[r²SCAN] Cs4Ag6S5 in P31m: r2SCAN gap without the coupling = 2.53 eV
[r²SCAN] Cl8Ga2KNa in R-3, rhombohedral: r2SCAN gap without the coupling = 5.22 eV
[r²SCAN] ordered Cd0.75Zn0.25Se in P-43m, cubic: r2SCAN gap without the coupling = 1.22 eV
[r²SCAN] Ba2Bi4Mg2Th in C2/m, monoclinic: r2SCAN gap without the coupling = 0.24 eV